MnFePt6 (space group P4/mmm) was studied in GGA-PBE, where its conventional cell volume (8 atoms) equals 120.4 Å³. LuNaO₂ (space group I4₁/amd) was studied in GGA-PBE, where its conventional cell volume equals 206.4 Å³ and its number of atoms in the cell equals 16. Within GGA-PBEsol, SnHgPb₂Te₄ (space group R3m) is found to have a conventional cell volume (hexagonal axes, 24 atoms) of 747.4 Å³. Within GGA-PBEsol, sodium iodate (space group P6₃) is found to have a conventional cell volume (Z = 2) of 163.1 Å³ and a volume per atom of 16.31 Å³. Li2O (space group Fm-3m) was studied in BEEF-vdW, where its conventional cell volume equals 99.06 Å³ and its number of formula units Z equals 4. Within r2SCAN+rVV10, NaCs₂GeCl₅ (space group Cmc2₁) is found to have a conventional cell volume of 1122 Å³ and a number of atoms in the cell of 36. Ti₄PtTe₈ (space group P3m1) was studied in r²SCAN, where its conventional cell volume (13 atoms) equals 351.4 Å³. Ti₅N₄ (space group I4/m) was studied in GGA-PBEsol, where its conventional cell volume (18 atoms) equals 185.2 Å³. Within r2SCAN+U, Er8Mn3Mo5O28 (space group C2) is found to have a conventional cell volume of 1064 Å³ and a number of formula units Z of 2. CuNb₂ (space group P4/nmm) was studied in r2SCAN+SOC, where its conventional cell volume (Z = 2) equals 96.40 Å³. SrGe₂I₆ (space group C2/m) was studied in rVV10, where its conventional cell volume (18 atoms) equals 712.9 Å³. Within r²SCAN, B₃As₂Bi (space group P3m1) is found to have a conventional cell volume (Z = 1) of 95.93 Å³ and a volume per atom of 15.99 Å³. Within GGA-PBEsol, Zn₂GeSe₄ (space group I-42m) is found to have a conventional cell volume of 332.9 Å³ and a number of formula units Z of 2. Within GGA-PBEsol, TaCuS₃ (space group Amm2) is found to have a conventional cell volume (Z = 2) of 172.9 Å³. Within Stillinger-Weber (force field), ZnHgSe₂ (space group R3m) is found to have a conventional cell volume (hexagonal axes, 12 atoms) of 303.3 Å³. Within r²SCAN, CsKSn2 (space group C2/c) is found to have a conventional cell volume of 1454 Å³ and a number of formula units Z of 8.